First-principles data

* Mg4STe3 (space group R3m): r2SCAN length of lattice vector a 4.423 Å, c-axis lattice parameter 43.60 Å, D$_{calc}$ 3.453 g/cc, average nearest-neighbor distance ⟨d$_{NN}$⟩ 2.661 Å
* Sc4PtZn2Ga (space group R-3m): r2SCAN computed band gap E$_g$ 0.00 eV